Calculated properties

orthorhombic AuPdRhTi (Pmmm, #47)
functional: DFT-r2SCAN
distance to the convex hull: 9 meV per atom
E_coh per atom: 4.99 eV/atom
DOS at the Fermi level: 0.19 per eV per atom
γ_bare: 1.76 mJ/(mol K²)
theoretical density: 12.51 g cm⁻³
formation energy per atom including spin-orbit coupling: -0.600 eV/atom

cubic AlIr₂Sc (Fm3̄m, #225)
functional: DFT-r2SCAN
distance to the convex hull: 0.0 meV per atom
E_coh per atom: 6.56 eV/atom
DOS at the Fermi level: 0.06 per eV per atom
γ_bare: 0.52 mJ/(mol K²)
theoretical density: 12.72 g cm⁻³
formation energy per atom including spin-orbit coupling: -1.070 eV/atom

rhombohedral Al₃GePd₃Pt (R3, #146)
functional: DFT-r2SCAN
distance to the convex hull: 38 meV per atom
E_coh per atom: 4.90 eV/atom
DOS at the Fermi level: 0.22 per eV per atom
γ_bare: 4.16 mJ/(mol K²)
theoretical density: 9.50 g cm⁻³
formation energy per atom including spin-orbit coupling: -0.807 eV/atom

orthorhombic CaPt₂Y (Amm2, #38)
functional: DFT-r2SCAN
distance to the convex hull: 20 meV per atom
E_coh per atom: 5.54 eV/atom
DOS at the Fermi level: 0.42 per eV per atom
γ_bare: 3.96 mJ/(mol K²)
theoretical density: 9.64 g cm⁻³
formation energy per atom including spin-orbit coupling: -1.101 eV/atom